formula & symmetry & case & theory & remark & result \\
\hline
K$_3$NaMg$_2$Pb$_2$ & Pm, No. 6 & - & DFT (r2SCAN) & - & principal EFG component V$_{zz}$ at the Na site 0.62 ×10²¹ V/m²; quadrupole asymmetry parameter for sodium 0.97; magnitude of C$_Q$(Na) 1.56 MHz; highest NQR transition frequency for Na 0.894 MHz; principal EFG component V$_{zz}$ at the Mg site -3.66 ×10²¹ V/m²; quadrupole asymmetry parameter for magnesium 0.04 \\
RbAlS2 & C2 & - & hybrid DFT (HSE06) & - & calculated max. energy gap near E$_F$ 4.363 eV; calculated E$_{gap}$ (HOMO-LUMO) 4.363 eV \\
Sr$_2$SI$_2$ & P$\bar{3}$m1, No. 164 & - & PET-OMAD-S+D3(BJ) (machine-learned potential) & - & min. optical phonon freq. at Γ (imag. as negative) 49.35 1/cm \\
a-In$_2$O$_3$ & - & Sb-on-In substitution, mean over sites & hybrid DFT (HSE06) & this method missed its lab check; a learned potential made the glass & vertical defect level above E$_v$, charge state 0 to +1 0.99 eV; vertical CTL (0 → +1) depth from the CBM 1.14 eV \\
LaPdCu & C2/m, No. 12 & - & DFT (r2SCAN) & - & mean net atomic charge of La from Bader analysis 1.49 e; mean net atomic charge of Pd from Bader analysis -1.03 e; mean net atomic charge of Cu from Bader analysis -0.46 e \\
Nb$_5$C$_2$N$_3$ & P$\bar{6}$m2, No. 187 & - & PET-OMat-S (machine-learned potential) & without LO-TO splitting & highest-frequency Γ mode without LO–TO splitting 657 1/cm \\
Rh4InSb3 & Pm & - & DFT (r2SCAN) & - & modulus of rigidity 64.1 GPa; modulus of elasticity 167 GPa; Poisson's ratio 0.30; ρ 9.95 g cm⁻³; modulus of hydrostatic compression 137 GPa; universal anisotropy index (5G_V/G$_R$ + K$_V$/K$_R$ − 6) 0.64 \\
La$_4$Pt$_2$Pd$_2$AsP$_3$ & Imm2, No. 44 & - & DFT (r2SCAN) & - & N(E) within ~0.4 eV of E$_F$ 0.328 states/eV per atom; La$_2$PtPdP$_2$–La$_2$PtPdAs$_2$ mixing energy (P$\bar{6}$m2 endmembers as reference) 3.847 meV/atom \\